{"compound": "ordered InTe₀.₅Se₀.₅", "space_group": "P6̄m2", "system": "temp. 300 K", "method": "r2SCAN+rVV10", "median heat-carrier MFP [nm]": 64, "median velocity of the phonons responsible for heat conduction [km s⁻¹]": 1.5, "median lifetime of the phonons responsible for heat conduction [ps]": 38}
{"compound": "Se (101̄0)/Ge (110) heterointerface", "method": "r2SCAN+rVV10 with HSE06 band edges", "VBO (film − the substrate) [eV]": -0.683, "CBO (film − the substrate) [eV]": 0.221}